Formula & Symmetry & Functional & Remark & Net moment [μB/formula unit] \\
\hline
TiVPb2S8 & P-3m1 & DFT-LDA & another spin order may be lower & 1.02 \\
BrGaI$_{3}$Na & #14 & r²SCAN+rVV10 & - & 0.00 \\
Ag$_{2}$F$_{9}$FeRb$_{3}$ & #164 & r²SCAN+U & - & 4.00 \\
AlLi$_{5}$Te$_{4}$ & #59 & optB86b-vdW & - & 0.00 \\